Computed values

film of cubic FeCo(110) on rock-salt MgO(100) by r²SCAN+rVV10 -> shortest distance across the interface 2.16 Å, dipole-induced potential shift at the interface 2.16 eV
film of hexagonal Mo2GaC(0001) on monoclinic ScTaO4(110) by r²SCAN+rVV10 -> shortest distance across the interface 2.04 Å, dipole-induced potential shift at the interface 0.77 eV